Computed values

| Formula | Symmetry | Case | Method | Remark | Result |
|---|---|---|---|---|---|
| SnLa2Si2 | Cmmm, orthorhombic | - | HSE06 hybrid DFT | - | calculated energy band gap 0.00 eV |
| Na2MgSi5O12 | P2/c | O vacancy, site 4g at 0.32 0.02 0.62 | r2SCAN with HSE06 band edges | - | number of unpaired electrons per defect of charge +2 0.00; number of unpaired electrons per defect of charge 0 0.00; number of unpaired electrons per defect of charge -1 1; number of unpaired electrons per defect of charge -2 0.00 |
| CdO(100)/rhombohedral Al2O3(0001) heterojunction | - | - | r2SCAN+rVV10 with HSE06 band edges | - | Ev(CdO) - Ev(Al2O3) 1.71 eV; Ec(CdO) - Ec(Al2O3) -5.61 eV |
| pyrochlore TaTlO3 | - | - | r2SCAN meta-GGA | - | mass density 9.50 g/cm3; energy above the lowest-energy combination of other phases -56 meV/atom; cohesive energy 6.19 eV atom⁻¹ |
| Zn2Eu | Imma, orthorhombic | - | DFT (PBEsol) | doubtful | DOS within ~0.4 eV of EF 1.976 states/eV per atom |
| Ag(111) on a NiAs(10-10) substrate | - | - | r2SCAN+rVV10 | - | ideal work of separation (W_sep) 1.70 J m⁻²; shortest film–substrate distance 2.56 Å; contact potential difference (CPD) -0.468 eV |
| Cu2ZnSnS4 | I-42m | +2.25% uniaxial strain along [100] | HSE06 hybrid DFT | - | calculated energy band gap 1.20 eV |
| Hf2ZrS2Se4 | P3m1, trigonal | - | mTASK | - | conduction-band effective mass 0.68 m₀ |
| InYBr6 | C2, monoclinic | - | r2SCAN+rVV10 shifted to the HSE06 gap | - | n∞ 1.94; high-frequency dielectric constant ε∞ 3.75; refractive index at 589 nm 2.00; Δn (long-wavelength limit) 0.031; birefringence Δn at 589 nm 0.039; constringence 21 |
| SrCa2Au | P4mm | neutral Au-on-Ca antisite (next to 4 Au, 8 Ca and 1 Sr), 32-atom cell, from the pure elements | DFT (PBEsol) | doubtful: a reported test of magnetic order or of stability may not show what is said of it | defect formation energy -0.09 eV |
| ZnPdNiLa | R3m, rhombohedral | - | r2SCAN meta-GGA | - | unscreened free-electron (Drude) plasma energy 4.19 eV; minimum Drude plasma frequency over polarization directions 3.11 eV; first (lowest) plasmon energy 8.64 eV; plasmonic quality factor −ε1/ε2 at 633 nm 0.24; solar absorptance of an opaque sample 39 %; luminous transmittance T_lum for a 10 nm thin film 25 % |
| InSc6S3 | P21/m, monoclinic | - | r2SCAN meta-GGA | - | scandium 3d density of states at the Fermi energy per eV per scandium atom 0.78; indium 5s density of states at the Fermi energy per eV per indium atom 0.017; indium 5p density of states at the Fermi energy per eV per indium atom 0.23; sulfur 3p density of states at the Fermi energy per eV per sulfur atom 0.036 |